r2SCAN+rVV10 gives a-IZO (In:Zn = 93:7) (remark: a learned potential made the glass) a density of 6.777 g/cm³, a Young's modulus of 105.529 GPa, a mean coordination of the cations of 5.490, a mean bond length of 2.152 Å and a formation energy of -1.756 eV/atom.
DFT (r2SCAN) gives InGaAl₄P₂As₄ (space group Cm) (+3% biaxial strain in the (100) plane, other dimensions held) a lowest optical phonon at the zone centre (negative if imaginary) of 74.01 cm⁻¹, a mean electronic relative permittivity of 9.144 and a long-wavelength refractive index (mean over directions) of 3.024.